Simulation summary

formula  space group  case  theory  remark  result
Ca3Au3Al  C2/m, No. 12  -  r2SCAN  -  Ca 3d partial density of states at the Fermi level per eV per Ca atom 0.44; Au 5d partial density of states at the Fermi level per eV per Au atom 0.065; Al 3p partial density of states at the Fermi level per eV per Al atom 0.87
Ba4Ag3Ga  Pmm2, No. 25  -  r2SCAN  -  Ba 5d partial density of states at the Fermi level per eV per Ba atom 0.78; Ag 4d partial density of states at the Fermi level per eV per Ag atom 0.027; Ga 4s partial density of states at the Fermi level per eV per Ga atom 0.019; Ga 4p partial density of states at the Fermi level per eV per Ga atom 0.89
NbB(111) contact to CaPdF6(01-12)  -  -  r2SCAN+rVV10 with HSE06 band edges  this method failed a lab check: a barrier's change between two metals on one substrate  n-type Schottky barrier height 0.850 eV; p-type Schottky barrier height 3.58 eV
TaCrC  P3m1, No. 156  -  MACE-MPA-0 (machine-learned potential)  -  Hill-averaged shear modulus GH 97.26 GPa; Hill-averaged Young's modulus 254.6 GPa; elastic tensor component C11 404.6 GPa; elastic tensor component C12 145.7 GPa; elastic tensor component C13 146.9 GPa; elastic tensor component C33 319.2 GPa
HfPd6Al  Cmmm, No. 65  Cmmm order  r2SCAN  -  mass density 11.54 g/cm^3; average nearest-neighbor distance ⟨dNN⟩ 2.725 Å; a 5.574 Å; b lattice parameter 16.77 Å; c-axis lattice parameter 7.793 Å
ZrRh2Ag  P4/mmm, No. 123  -  r2SCAN  -  electric field gradient Vzz at Zr -1.36 ×10²¹ V/m²; asymmetry parameter η of the Zr EFG tensor 0.00; modulus of the zirconium nuclear quadrupole coupling e²Qq/h 5.79 MHz; position of the highest-frequency peak in the zirconium NQR spectrum 1.74 MHz; electric field gradient Vzz at Rh -6.91 ×10²¹ V/m²; asymmetry parameter η of the Rh EFG tensor 0.38
Zr3PdCu2Al3  P-62m, No. 189  -  r2SCAN  -  absorption cross section per particle volume (C_abs/V) for a small sphere immersed in water, 400 to 700 nm 15 μm²/μm³; absorption cross section per particle volume (C_abs/V) for a small sphere immersed in water, 700 to 1350 nm 5.0 μm²/μm³
TiPd8Al2  C2/m  -  r2SCAN  -  Ti 3d partial density of states at the Fermi level per eV per Ti atom 1.44; Pd 4d partial density of states at the Fermi level per eV per Pd atom 0.25; Al 3p partial density of states at the Fermi level per eV per Al atom 0.37
W2Mo6Cr  P-3m1, No. 164  -  r2SCAN  -  C11 422 GPa; C12 160 GPa; C13 185 GPa; C33 393 GPa; C44 146 GPa; C14 26.0 GPa
K2ZnTe2 (010) surface  Ibam, No. 72  -  r2SCAN+rVV10  -  surface ionisation energy 4.10 eV
La3Ru2Ga7  Cmmm, No. 65  -  r2SCAN  -  intensity reflection coefficient at 450 nm 48 %; intensity reflection coefficient at 550 nm 47 %; intensity reflection coefficient at 633 nm 48 %; intensity reflection coefficient at 650 nm 47 %
cubic ZnS(110)/BAs(110)  -  -  r2SCAN+rVV10  -  W_sep 0.773 J m-2; smallest cross-interface atomic separation 1.94 Å; dipole-induced potential shift at the interface -0.319 eV
NbBr2F2  Immm, No. 71  -  r2SCAN+rVV10 shifted to the HSE06 gap  -  photon energy at which the direct absorption coefficient reaches 1 μm⁻¹ 3.46 eV; calculated absorption onset relative to the band gap 0.60 eV; photon energy at which the direct absorption coefficient reaches 10 μm⁻¹ 3.64 eV; direct absorption coefficient at 589 nm 0.00 per μm; ideal solar cell efficiency η (thickness L = 0.5 μm, direct absorption) 2.0 %
LaNi  Cmcm, No. 63  -  r2SCAN  -  modulus of the nickel nuclear quadrupole coupling e²Qq/h 15.0 MHz; position of the highest-frequency peak in the nickel NQR spectrum 7.54 MHz
C16H8F6O6S2  P-1, No. 2  -  r2SCAN+D3(BJ)  doubtful  effective mass of electrons 2.79 m0
MgHf4Ir5  P4/mmm, No. 123  Mössbauer signal from 193Ir nuclei  r2SCAN  -  average Mössbauer isomer shift (IS) referenced to iridium metal 1.07 mm/s
Hf6FeAl2  P-62m  -  r2SCAN  -  normalized volume derivative of the magnetic moment, (V/M)(dM/dV) 4.35; modulus of hydrostatic compression 116 GPa
Ni8Ir (301) surface  I4/mmm, No. 139  Ni8Ir termination above Ni8Ir  r2SCAN  -  specific surface energy 2.12 J m-2
NdP5  P21/m, No. 11  -  r2SCAN  -  one-dimensional rms displacement of Nd atoms at 298 K 0.084 Å; one-dimensional rms displacement of P atoms at 298 K 0.090 Å
La2SbSe  Imma, No. 74  -  r2SCAN  -  DOS within ~0.4 eV of EF 0.430 states/eV per atom; total-energy difference E − E(ordered P4/mmm) -6.902 meV atom⁻¹
AgMgIrF6  P-31c, No. 163  at 600 K  r2SCAN  -  median mean free path (MFP) of heat-conducting phonons 3.8 nm; v_median of heat-carrying phonons 1.7 km s⁻¹; median relaxation time of heat-carrying phonons 2.3 ps
CaFe2SiP (100) surface  I4mm, No. 107  3.9 Å film  r2SCAN  -  DOS within ~0.2 eV of EF 0.370 states/eV per atom; spin polarization near the Fermi level -5.28 %; maximum local spin moment 2.378 μ_B
HfTi4Zn  P4/mmm, No. 123  -  r2SCAN  -  intensity reflection coefficient at 450 nm 48 %; intensity reflection coefficient at 550 nm 52 %; intensity reflection coefficient at 633 nm 59 %; intensity reflection coefficient at 650 nm 59 %
C3H3KO3  P21/c, No. 14  -  HSE06  -  clamped-ion dielectric permittivity ε(∞) 2.16; refractive index 1.47; n_max − n_min 0.122; sub-bandgap reflectance 0.036; electronic polarisability 8.02 Å³ per formula unit